(100) Ag₂Au surface [Immm, orthorhombic], 8.5 Å thick layer / MS0 (remark: doubtful) / E_vac − EF: 4.38 eV
Hf₃Lu₄O₁₂ [P1̄, triclinic] / r2SCAN / shortest Hf–O distance: 2.04 angstrom / shortest Lu–O distance: 2.17 angstrom
Mg4As3 [I-43d], Ag substituting for Mg, 1 in 16 / r2SCAN+rVV10 / substitutional energy: 0.79 eV
NaMgP [P4/nmm] / r2SCAN / electron effective mass mn* (density of states): 0.80 mₑ / conduction band effective density of states Nc at 300 K: 1.8e+19 per cm³ / E_CB2 − E_CB1: 0.00 eV / hole effective mass: 1.2 mₑ / density-of-states mass md* for holes: 3.1 mₑ / hole effective density of states (Nv) at 300 K: 1.4e+20 per cm³
K4BeP2 [R-3m], Eu on K's site, site 6c at 0 0 0.21 / r2SCAN+rVV10 with HSE06 band edges (remark: further charges may be stable) / number of unpaired electrons in the +2 charge state: 6 / number of unpaired electrons in the +1 charge state: 7
(010) Zn₂PdY surface [Cmcm, orthorhombic], top layer Y, then 2 Zn / r2SCAN / E_vac − EF: 3.05 eV
ScTaP [Pnma], at 600 K / r2SCAN (remark: metallic, and in good metals electrons carry most of the heat; the lattice part leaves out scattering by electrons, so may be too high) / phonon thermal conductivity: 7.7 W m⁻¹ K⁻¹ / κ_lat without phonon-isotope scattering: 7.7 W m⁻¹ K⁻¹ / κL at 100 nm grain size: 4.9 W m⁻¹ K⁻¹ / lattice component of thermal diffusivity: 3.2 mm²/s / isochoric heat capacity Cv: 2.38 MJ/(m³ K) / anharmonic phonon line width in % of frequency (heat-capacity-weighted average): 1.0
PtMg₂ [I4/mcm, tetragonal] / r2SCAN / real permittivity ε′ at 633 nm: -7.8 / imaginary part of the dielectric function at 633 nm: 8.4